First-principles data

DFT-r2SCAN gives ZrNiPtIn (space group #216) a CIE L* of 72, an a* coordinate in CIELAB color space of -2, a colour coordinate b* of 4 and a C* (CIELAB color) of 4.

DFT-r2SCAN predicts that Ba$_3$Si$_5$ (space group #63) has a CIE L* of 66, an a* coordinate in CIELAB color space of -3, a colour coordinate b* of -1 and a C* (CIELAB color) of 3.

DFT-r2SCAN gives La$_5$Bi$_2$O$_{12}$ (space group #12) a CIE L* of 46, an a* coordinate in CIELAB color space of -2, a colour coordinate b* of -3 and a C* (CIELAB color) of 3.

DFT-r2SCAN gives LaAu5Al2 (space group Immm) a CIE L* of 85, an a* coordinate in CIELAB color space of 0.00, a colour coordinate b* of 10 and a C* (CIELAB color) of 10.

DFT-r2SCAN predicts that Pt$_5$ZnP (space group #123) has a CIE L* of 83, an a* coordinate in CIELAB color space of -1, a colour coordinate b* of -1 and a C* (CIELAB color) of 1.

DFT-r2SCAN gives ZrNbAu (space group #129) a CIE L* of 77, an a* coordinate in CIELAB color space of 0.00, a colour coordinate b* of -2 and a C* (CIELAB color) of 2.

DFT-r2SCAN predicts that SrPd$_{12}$P$_6$ (space group #166) has a CIE L* of 72, an a* coordinate in CIELAB color space of 4, a colour coordinate b* of 6 and a C* (CIELAB color) of 7.

DFT-r2SCAN predicts that Ca2Pt3InSi4 (space group P-4m2) has a CIE L* of 74, an a* coordinate in CIELAB color space of 7, a colour coordinate b* of 11 and a C* (CIELAB color) of 13.

DFT-r2SCAN predicts that BaZn2GeSi (space group I4mm) has a CIE L* of 77, an a* coordinate in CIELAB color space of 2, a colour coordinate b* of -3 and a C* (CIELAB color) of 4.

DFT-r2SCAN gives La2ScPd3Al4 (space group P-4m2) a CIE L* of 79, an a* coordinate in CIELAB color space of 3, a colour coordinate b* of 4 and a C* (CIELAB color) of 5.

DFT-r2SCAN gives Nb$_2$V$_3$Ge (space group #166) a CIE L* of 82, an a* coordinate in CIELAB color space of 0.00, a colour coordinate b* of 6 and a C* (CIELAB color) of 6.

DFT-r2SCAN gives CrMnRhGe (space group #216) a CIE L* of 73, an a* coordinate in CIELAB color space of 2, a colour coordinate b* of 1 and a C* (CIELAB color) of 2.